Crystal	Symmetry	Theory	Remark	Result
K$_{2}$Cu$_{2}$ThS$_{4}$	#12	r2SCAN	-	cell volume 416.9 Å³; number of atoms in the cell 18
ZrSe	P4/nmm	r2SCAN+D3(BJ)-ATM	-	cell volume (Z = 2) 81.51 Å³; volume per atom 20.38 Å³
LaY$_{2}$RhPd$_{2}$In$_{3}$	#38	r2SCAN	-	cell volume 403.4 Å³; number of atoms in the cell 18; volume per atom 22.41 Å³
Mg5TeSe4	Immm	r2SCAN	-	cell volume 433.4 Å³; number of atoms in the cell 20
MgHfSe3	R-3	r2SCAN+rVV10	-	cell volume (hexagonal axes) 709.8 Å³; number of atoms in the cell 30
ordered Hf$_{0.5}$Zr$_{0.5}$Se$_{2}$	#166	r2SCAN	-	cell volume (hexagonal axes, 18 atoms) 401.7 Å³; volume per atom 22.32 Å³
VHfCN	#160	PET-OMat-S (machine-learned potential)	-	cell volume (hexagonal axes) 126.7 Å³; number of atoms in the cell 12; volume per atom 10.55 Å³
C$_{4}$H$_{4}$CuN$_{3}$O$_{3}$	#62	r2SCAN+rVV10	-	cell volume 600.6 Å³; number of atoms in the cell 60
Rh3CuNi4	P4/mmm	r2SCAN	-	cell volume (8 atoms) 96.72 Å³
HfNb$_{2}$	#65	HSE06	-	cell volume (12 atoms) 233.5 Å³
Mg$_{3}$Y$_{3}$ZnSi$_{2}$	#189	LDA	-	cell volume (9 atoms) 182.5 Å³
Ti$_{8}$PdAuZn$_{2}$	#139	r2SCAN	-	cell volume 390.2 Å³; number of atoms in the cell 24
AgNb$_{3}$O$_{8}$	#15	PBEsol	-	cell volume 593.0 Å³; number of formula units Z 4
fcc elemental tin	-	PBEsol	doubtful: the k-mesh, or the interpolation on it, may be too coarse	cell volume 105.7 Å³; number of atoms in the cell 4
Ra4BiP3H4	R3m	rMS-RPBEl	-	cell volume (hexagonal axes) 1071 Å³; number of atoms in the cell 36
K$_{3}$PSe$_{3}$S	#8	r2SCAN	-	cell volume 498.5 Å³; number of formula units Z 2
Mo$_{6}$CoIr	#200	PET-OMat-S (machine-learned potential)	-	cell volume 120.1 Å³; number of atoms in the cell 8
Pb$_{4}$TeS$_{3}$	#221	PBEsol	-	cell volume 226.5 Å³; number of formula units Z 1
Al$_{12}$P$_{10}$SbAs	#38	PET-MAD-S 1.6 (machine-learned potential)	-	cell volume 1025 Å³; number of atoms in the cell 48; volume per atom 21.36 Å³
Mn3Sn	P63/mmc	CHGNet 0.3.0 (machine-learned potential)	-	cell volume (Z = 2) 119.0 Å³
Hf2FePb	Cmcm	PBEsol	-	cell volume 304.9 Å³; number of atoms in the cell 16; volume per atom 19.06 Å³
Cs$_{3}$K$_{7}$Au$_{2}$	#65	r2SCAN	-	cell volume 1662 Å³; number of formula units Z 2
cubic SrHfO3	Pm-3m	r2SCAN	-	cell volume (5 atoms) 69.30 Å³; volume per atom 13.86 Å³
clinopyroxene CaFeGe$_{2}$O$_{6}$	-	r2SCAN+U	-	cell volume (40 atoms) 486.8 Å³; volume per atom 12.17 Å³